Computed values

Hf<sub>4</sub>VRu<sub>5</sub> (P4/mmm) / DFT-r2SCAN / electrons per atom (filled shells, Hf 5d) 2.9 / band centre from the Fermi level (filled shells, Hf 5d) -3.17 eV / electrons per atom (filled shells, V 3d) 3.7 / band centre from the Fermi level (filled shells, V 3d) -2.42 eV / electrons per atom (filled shells, Ru 4d) 7.4 / band centre from the Fermi level (filled shells, Ru 4d) -2.99 eV
Sc<sub>3</sub>PtGa<sub>2</sub>AlGe<sub>2</sub> (Amm2) / DFT-r2SCAN / electrons per atom (filled shells, Sc 3d) 1.9 / band centre from the Fermi level (filled shells, Sc 3d) -2.50 eV / electrons per atom (filled shells, Pt 5d) 8.9 / band centre from the Fermi level (filled shells, Pt 5d) -4.74 eV / electrons per atom (filled shells, Ga 4s) 1.1 / band centre from the Fermi level (filled shells, Ga 4s) -7.74 eV
Au<sub>2</sub>GaAl<sub>3</sub> (P-4m2) / DFT-r2SCAN / electrons per atom (filled shells, Au 5d) 9.5 / band centre from the Fermi level (filled shells, Au 5d) -6.23 eV / electrons per atom (filled shells, Ga 4s) 1.2 / band centre from the Fermi level (filled shells, Ga 4s) -6.77 eV / electrons per atom (filled shells, Ga 4p) 2.3 / band centre from the Fermi level (filled shells, Ga 4p) -3.70 eV
Cu<sub>2</sub>TiGa (Fm-3m) / DFT-r2SCAN / electrons per atom (filled shells, Ga 4p) 3.0 / band centre from the Fermi level (filled shells, Ga 4p) -3.84 eV
Sc2WFe3 (P63/mmc) / DFT-r2SCAN / electrons per atom (filled shells, Sc 3d) 1.9 / band centre from the Fermi level (filled shells, Sc 3d) -1.80 eV / electrons per atom (filled shells, W 5d) 5.3 / band centre from the Fermi level (filled shells, W 5d) -2.28 eV / electrons per atom (filled shells, Fe 3d) 6.8 / band centre from the Fermi level (filled shells, Fe 3d) -2.37 eV
Rb<sub>3</sub>LaY<sub>2</sub>S<sub>6</sub> (C2/m) / r²SCAN+rVV10 / electrons per atom (filled shells, Rb 4p) 6.0 / band centre from the valence band top (filled shells, Rb 4p) -9.97 eV / electrons per atom (filled shells, La 5d) 1.7 / electrons per atom (filled shells, La 4f) 0.2 / band centre from the valence band top (filled shells, La 4f) -0.73 eV / electrons per atom (filled shells, Y 4d) 1.7
Sr<sub>2</sub>PdPtN<sub>2</sub> (Pmmm) / DFT-r2SCAN / electrons per atom (filled shells, Pd 4d) 9.0 / band centre from the Fermi level (filled shells, Pd 4d) -3.33 eV / electrons per atom (filled shells, Pt 5d) 8.6 / band centre from the Fermi level (filled shells, Pt 5d) -3.84 eV / electrons per atom (filled shells, N 2p) 4.4 / band centre from the Fermi level (filled shells, N 2p) -4.05 eV
BaLaCuSi<sub>3</sub> (Fmmm) / DFT-r2SCAN / electrons per atom (filled shells, Ba 5p) 6.0 / band centre from the Fermi level (filled shells, Ba 5p) -13.17 eV / electrons per atom (filled shells, La 5d) 2.2 / band centre from the Fermi level (filled shells, La 5d) -2.02 eV / electrons per atom (filled shells, La 4f) 0.1 / band centre from the Fermi level (filled shells, La 4f) -1.85 eV
Fr<sub>4</sub>HgSb<sub>2</sub> (R-3m) / r²SCAN+rVV10 / electrons per atom (filled shells, Hg 5d) 9.9 / band centre from the valence band top (filled shells, Hg 5d) -7.18 eV / electrons per atom (filled shells, Sb 5s) 1.8 / band centre from the valence band top (filled shells, Sb 5s) -8.04 eV / electrons per atom (filled shells, Sb 5p) 4.5 / band centre from the valence band top (filled shells, Sb 5p) -0.80 eV
Y4AlGe3 (Pmm2) / DFT-r2SCAN / electrons per atom (filled shells, Ge 4p) 3.0 / band centre from the Fermi level (filled shells, Ge 4p) -2.72 eV
PaOBrCl (R3m) / r²SCAN+rVV10 / electrons per atom (filled shells, Pa 6d) 1.6 / band centre from the Fermi level (filled shells, Pa 6d) -5.82 eV / electrons per atom (filled shells, Pa 5f) 1.7 / band centre from the Fermi level (filled shells, Pa 5f) -2.61 eV / electrons per atom (filled shells, O 2p) 4.5 / band centre from the Fermi level (filled shells, O 2p) -5.93 eV
V<sub>6</sub>RuGa (Pm-3) / DFT-r2SCAN / electrons per atom (filled shells, V 3d) 4.0 / band centre from the Fermi level (filled shells, V 3d) -1.69 eV / electrons per atom (filled shells, Ru 4d) 7.3 / band centre from the Fermi level (filled shells, Ru 4d) -3.15 eV / electrons per atom (filled shells, Ga 4s) 1.2 / band centre from the Fermi level (filled shells, Ga 4s) -7.50 eV
Ni5InGa2 (I4/mmm) / DFT-r2SCAN / electrons per atom (filled shells, Ni 3d) 8.9 / band centre from the Fermi level (filled shells, Ni 3d) -1.89 eV / electrons per atom (filled shells, In 5s) 1.2 / band centre from the Fermi level (filled shells, In 5s) -6.81 eV / electrons per atom (filled shells, In 5p) 2.4 / band centre from the Fermi level (filled shells, In 5p) -3.93 eV
RbPbTaS<sub>4</sub> (P2<sub>1</sub>/m) / r²SCAN+rVV10 / electrons per atom (filled shells, Rb 4p) 6.0 / band centre from the valence band top (filled shells, Rb 4p) -9.85 eV / electrons per atom (filled shells, Pb 6s) 2.0 / band centre from the valence band top (filled shells, Pb 6s) -6.46 eV / electrons per atom (filled shells, Pb 6p) 1.4 / electrons per atom (filled shells, Ta 5d) 3.6
RbNaPuCl<sub>6</sub> (P-31c) / r²SCAN+U / electrons per atom (filled shells, Rb 4p) 6.0 / band centre from the valence band top (filled shells, Rb 4p) -8.50 eV / electrons per atom (filled shells, Pu 6d) 2.2 / electrons per atom (filled shells, Pu 5f) 4.8 / band centre from the valence band top (filled shells, Pu 5f) -1.45 eV / electrons per atom (filled shells, Cl 3p) 5.4
La<sub>2</sub>Ni<sub>5</sub>Si<sub>3</sub> (Ibam) / DFT-r2SCAN / electrons per atom (filled shells, La 5d) 2.4 / band centre from the Fermi level (filled shells, La 5d) -2.83 eV / electrons per atom (filled shells, La 4f) 0.2 / band centre from the Fermi level (filled shells, La 4f) -1.96 eV / electrons per atom (filled shells, Ni 3d) 8.9 / band centre from the Fermi level (filled shells, Ni 3d) -2.03 eV
Pt<sub>8</sub>Cu<sub>2</sub>Sb (C2/m) / DFT-r2SCAN / electrons per atom (filled shells, Sb 5p) 3.1 / band centre from the Fermi level (filled shells, Sb 5p) -5.76 eV
C<sub>9</sub>H<sub>8</sub>F<sub>7</sub>NSi (P-1) / r²SCAN+rVV10 / electrons per atom (filled shells, N 2p) 3.2 / band centre from the valence band top (filled shells, N 2p) -3.52 eV / electrons per atom (filled shells, H 1s) 0.7 / band centre from the valence band top (filled shells, H 1s) -5.22 eV / electrons per atom (filled shells, Si 3p) 1.0 / band centre from the valence band top (filled shells, Si 3p) -6.26 eV
SrRhCu<sub>2</sub> (R3m) / DFT-r2SCAN / electrons per atom (filled shells, Rh 4d) 8.8 / band centre from the Fermi level (filled shells, Rh 4d) -2.03 eV / electrons per atom (filled shells, Cu 3d) 9.8 / band centre from the Fermi level (filled shells, Cu 3d) -2.85 eV
CuMg3O4 (Cmmm) / r²SCAN+U / electrons per atom (filled shells, Cu 3d) 9.2 / band centre from the valence band top (filled shells, Cu 3d) -3.92 eV / electrons per atom (filled shells, O 2p) 5.5 / band centre from the valence band top (filled shells, O 2p) -3.09 eV
RbFeOsP<sub>2</sub> (I-4m2) / DFT-r2SCAN / electrons per atom (filled shells, Rb 4p) 6.0 / band centre from the Fermi level (filled shells, Rb 4p) -11.95 eV / electrons per atom (filled shells, Fe 3d) 6.8 / band centre from the Fermi level (filled shells, Fe 3d) -2.31 eV / electrons per atom (filled shells, Os 5d) 7.1 / band centre from the Fermi level (filled shells, Os 5d) -3.31 eV
platinum trifluoride (R-3) / DFT-r2SCAN / electrons per atom (filled shells, Pt 5d) 7.8 / band centre from the valence band top (filled shells, Pt 5d) -2.84 eV / electrons per atom (filled shells, F 2p) 5.5 / band centre from the valence band top (filled shells, F 2p) -4.97 eV
CuAu<sub>5</sub>Ga<sub>4</sub> (C2/m) / DFT-r2SCAN / electrons per atom (filled shells, Cu 3d) 9.7 / band centre from the Fermi level (filled shells, Cu 3d) -3.68 eV / electrons per atom (filled shells, Au 5d) 9.6 / band centre from the Fermi level (filled shells, Au 5d) -4.83 eV / electrons per atom (filled shells, Ga 4s) 1.4 / band centre from the Fermi level (filled shells, Ga 4s) -6.34 eV
LaRh2P (Cmcm) / DFT-r2SCAN / electrons per atom (filled shells, La 5d) 2.1 / band centre from the Fermi level (filled shells, La 5d) -2.96 eV / electrons per atom (filled shells, La 4f) 0.2 / band centre from the Fermi level (filled shells, La 4f) -2.09 eV / electrons per atom (filled shells, Rh 4d) 8.3 / band centre from the Fermi level (filled shells, Rh 4d) -3.02 eV